1. Ca8Si19O40F12 [P1]: DFT-r2SCAN crystal density 2.67 g/cm³, cohesive energy 6.19 eV atom⁻¹
2. TiFeOsSi [P4/nmm]: DFT-r2SCAN crystal density 10.73 g/cm³, energy above the lowest-energy combination of other phases 43 meV/atom, cohesive energy 6.13 eV atom⁻¹
3. sodium lead phosphide (NaPbP) [P63/mmc]: DFT-r2SCAN crystal density 6.19 g/cm³, energy above the lowest-energy combination of other phases 244 meV/atom, cohesive energy 2.53 eV atom⁻¹, total DOS at the Fermi energy 0.09 per eV per atom
4. cadmium iron oxide (CdFe2O4) [R3m]: r2SCAN+U crystal density 5.77 g/cm³, energy above the lowest-energy combination of other phases 75 meV/atom [experimental value: CdFe2O4 (spinel, Fd-3m): density = 5.76 g/cm³ (X-ray density)]
5. manganese niobium chloride (MnNbCl6) [C2/c]: r2SCAN+U+rVV10 crystal density 3.01 g/cm³, energy above the lowest-energy combination of other phases 41 meV/atom
6. scandium yttrium gallium nitride (ScY2GaN4) [R-3m]: DFT-PBEsol crystal density 5.905 g/cm³, nearest-neighbor distance averaged over all atoms 2.276 angstrom, a-axis lattice constant 3.290 angstrom, c-axis lattice parameter 31.37 angstrom, average of the 6 shortest interatomic distances from the Y site 2.362 angstrom
7. MgGa2Te4 [P-42m]: r2SCAN+rVV10 crystal density 5.03 g/cm³, cohesive energy 3.11 eV atom⁻¹
8. NiPdZn2 intermetallic [P4/mmm]: DFT-r2SCAN crystal density 9.63 g/cm³, energy above the lowest-energy combination of other phases 21 meV/atom, cohesive energy 3.33 eV atom⁻¹, total DOS at the Fermi energy 0.29 per eV per atom
9. SrAg4In intermetallic [P-6m2]: DFT-r2SCAN crystal density 7.79 g/cm³, energy above the lowest-energy combination of other phases 19 meV/atom, cohesive energy 2.84 eV atom⁻¹, total DOS at the Fermi energy 0.33 per eV per atom
10. CrO2Cl2 [Fmm2]: DFT-PBE crystal density 1.56 g/cm³, energy above the lowest-energy combination of other phases -61 meV/atom, cohesive energy 3.93 eV atom⁻¹
11. sodium lithium antimonide (NaLi2Sb) [Fm-3m]: r2SCAN+rVV10 crystal density 3.38 g/cm³, energy above the lowest-energy combination of other phases -15 meV/atom, cohesive energy 2.49 eV atom⁻¹
12. potassium strontium fluoride (KSrF3) [R3c]: DFT-r2SCAN crystal density 3.14 g/cm³, energy above the lowest-energy combination of other phases 68 meV/atom, cohesive energy 4.70 eV atom⁻¹